PET-OMat-S (machine-learned potential) run on minrecordite (CaZnC2O6) finished: cell volume per atom = 11.2 Å³ per atom
r2SCAN+rVV10 run on monoclinic AgZrCl7 (#12) finished: density ρ = 3.18 g/cm3, energy above the lowest-energy combination of other phases = 63 meV/atom, cohesive energy E_c = 3.39 eV per atom